Q: What does r2SCAN+rVV10 give for BiSb3Te6 [R-3m]?
A: The mean electron mass is 0.17 m_e.

Task: estimate the r2SCAN result for Ag2IrWO6 [R-3].
Answer: net moment 0.10 μB/atom

Task: estimate the r2SCAN result for Cu10Al3 [P6_3/m].
Answer: unscreened plasma energy of free electrons 7.13 eV, least unscreened plasma energy over polarisations 6.18 eV, lowest plasmon 13.84 eV, plasmonic quality −ε1/ε2 at 633 nm 2.4, sunlight absorbed by an opaque piece 22 % and daylight through a 10 nm film 46 %

Task: estimate the HSE06 result for S on O's site in CaNb2O4 [Pbcm] (site 4d at 0.49 0.64 0.25).
Answer: emission width at 300 K (hole capture at charge -1) 0.30 eV